Computed values

monoclinic DyI6Tb (C2) / r2SCAN+rVV10 / m* of holes at 12° from the normal to (001): 0.64 mₑ / hole eff. mass (12° from a): 1.8 mₑ / hole effective mass along the b axis: 4.0 mₑ
orthorhombic Be2Cl6Te7 (Pnnm) / r2SCAN+rVV10 / hole mass along the a-axis: 0.74 mₑ / effective mass of holes in the c direction: 1.4 mₑ / hole effective mass along the b axis: 2.8 mₑ
BaCm(CO3)2F (R-3m) / r²SCAN / m_h* (ab plane): 1.7 mₑ
AgCd3Cl8 (C2/m) / r2SCAN+rVV10 / hole effective mass along the b axis: 1.3 mₑ / effective mass of holes in the c direction: 1.5 mₑ
MgGa2S4 (I-4) / r²SCAN / m_h* (ab plane): 1.7 mₑ / effective mass of holes in the c direction: 1.5 mₑ
monoclinic C9H16N2O4S (P2_1) / r2SCAN+rVV10 / hole mass along the a-axis: 4.1 mₑ / hole effective mass along the b axis: 11 mₑ
triclinic AcF2O4Re (P1) / r²SCAN / hole effective mass along a direction 8° from [1−10]: 3.5 mₑ / m* of holes at 10° from the normal to (001): 10 mₑ / hole effective mass along a direction 5° from [110]: 25 mₑ
C21H15F2NO (P21) / r2SCAN+rVV10 / hole mass along the a-axis: 7.2 mₑ / hole effective mass along the b axis: 48 mₑ
rhombohedral K4Np3S8Y (R-3m) / r2SCAN+rVV10 / m_h* (ab plane): 0.98 mₑ / effective mass of holes in the c direction: 18 mₑ
triclinic C17H16ClNO2 (P-1) / r2SCAN+rVV10 / hole eff. mass (6° from a): 22 mₑ / hole effective mass along a direction 7° from [01−1]: 42 mₑ
trigonal AlCdCl6Cs (P312) / r2SCAN+rVV10 / m_h* (ab plane): 5.8 mₑ / effective mass of holes in the c direction: 35 mₑ
trigonal AsCl6CsMg (P312) / r2SCAN+rVV10 / m_h* (ab plane): 18 mₑ / effective mass of holes in the c direction: 22 mₑ
rhombohedral Cr2O6ScV (R3) / r2SCAN+U / m_h* (ab plane): 9.3 mₑ / effective mass of holes in the c direction: 15 mₑ
triclinic Br3CuFeI (P1) / r2SCAN+U+rVV10 / hole effective mass along a direction 4° from [1−10]: 1.8 mₑ / m* of holes at 7° from the normal to (001): 5.3 mₑ / hole effective mass along a direction 6° from [110]: 20 mₑ
monoclinic Cu4Dy4K2Se9 (C2/m) / r²SCAN / hole effective mass along the b axis: 0.33 mₑ / valence-band hole effective mass at an angle of 11° to c: 1.6 mₑ / hole mass 11° off the bc-plane normal: 2.9 mₑ
monoclinic C5H7N3O2S (P2_1/c) / r2SCAN+rVV10 / m* of holes at 12° from the normal to (001): 4.8 mₑ / hole effective mass along the b axis: 7.4 mₑ / hole eff. mass (12° from a): 7.5 mₑ
monoclinic Cu2Na2S8Zr3 (C2/m) / r²SCAN / hole effective mass along the b axis: 0.31 mₑ / m* of holes at 8° from the normal to (001): 0.96 mₑ
rhombohedral Ba2CaCo2O6 (R-3m) / r2SCAN+U / m_h* (ab plane): 1.5 mₑ
triclinic FeH2Li2O10P2V (P-1) / r2SCAN+U / valence-band hole effective mass at an angle of 4° to c: 3.6 mₑ / hole mass 14° off the bc-plane normal: 5.7 mₑ
trigonal NbO6SbSr (P-31c) / r²SCAN / m_h* (ab plane): 6.9 mₑ / effective mass of holes in the c direction: 6.6 mₑ
tetragonal BeSe (P4_2/mnm) / r²SCAN / m_h* (ab plane): 0.51 mₑ / effective mass of holes in the c direction: 1.3 mₑ
hexagonal Cs3NaO9Os2 (P6_3/mmc) / r²SCAN / effective mass of holes in the c direction: 3.8 mₑ
orthorhombic AuNdSrTe3 (Cmcm) / r2SCAN+rVV10 / hole mass along the a-axis: 0.27 mₑ / effective mass of holes in the c direction: 0.56 mₑ / hole effective mass along the b axis: 1.0 mₑ
Hg3O(AsO4) (P21/c) / r²SCAN / hole eff. mass (7° from a): 3.5 mₑ / hole effective mass along the b axis: 7.5 mₑ / m* of holes at 7° from the normal to (001): 7.7 mₑ